Simulation summary

We ran full matrix elements in PBEsol, on HSE06's bands on trigonal Al2Mg2Se3S2 (P-3m1) and found that its hole mobility from full matrix elements is 25 cm²/(V s).